DFT results

When MgS (magnesium sulfide) [No. 216] (temperature: 300, grain: 20) is calculated with Boltzmann equation in PET-MAD, on a structure that the potential relaxed and DFT didn't, the isotropic average of the lattice thermal conductivity κ_l at 300 K from MLP-based BTE calculations is 47.08 W/(m K), the largest principal value of the lattice thermal conductivity tensor at 300 K (machine learning interatomic potential, phonon BTE) is 47.08 W/(m K), the lattice contribution to the thermal conductivity at 300 K, minimized over direction (Boltzmann equation, ML interatomic potential) is 47.08 W/(m K), the lattice thermal conductivity anisotropy ratio κ_max/κ_min at 300 K (BTE, machine-learned potential) is 1.00, the direction-averaged LTC in the isotopically pure limit at 300 K (MLP-based phonon BTE) is 50.03 W/(m K) and the mean ratio of phonon linewidth to phonon frequency at 300 K from the Boltzmann equation with MLIP force constants is 0.57 %. We ran Boltzmann equation in PET-MAD, on a structure that the potential relaxed and DFT didn't on Ti2Co2SnSe [No. 115] (temperature: 300) and found that its isotropic average of the lattice thermal conductivity κ_l at 300 K from MLP-based BTE calculations is 13.14 W/(m K), its largest principal value of the lattice thermal conductivity tensor at 300 K (machine learning interatomic potential, phonon BTE) is 13.81 W/(m K), its lattice contribution to the thermal conductivity at 300 K, minimized over direction (Boltzmann equation, ML interatomic potential) is 11.80 W/(m K), its lattice thermal conductivity anisotropy ratio κ_max/κ_min at 300 K (BTE, machine-learned potential) is 1.17, its direction-averaged LTC in the isotopically pure limit at 300 K (MLP-based phonon BTE) is 13.63 W/(m K) and its mean ratio of phonon linewidth to phonon frequency at 300 K from the Boltzmann equation with MLIP force constants is 0.56 %. When CaBe2As2 [No. 164] (temperature: 300, grain: 50) is calculated with Boltzmann equation in PET-MAD, on a structure that the potential relaxed and DFT didn't, the isotropic average of the lattice thermal conductivity κ_l at 300 K from MLP-based BTE calculations is 24.17 W/(m K), the largest principal value of the lattice thermal conductivity tensor at 300 K (machine learning interatomic potential, phonon BTE) is 28.71 W/(m K), the lattice contribution to the thermal conductivity at 300 K, minimized over direction (Boltzmann equation, ML interatomic potential) is 15.10 W/(m K), the lattice thermal conductivity anisotropy ratio κ_max/κ_min at 300 K (BTE, machine-learned potential) is 1.90, the direction-averaged LTC in the isotopically pure limit at 300 K (MLP-based phonon BTE) is 24.49 W/(m K) and the mean ratio of phonon linewidth to phonon frequency at 300 K from the Boltzmann equation with MLIP force constants is 0.65 %.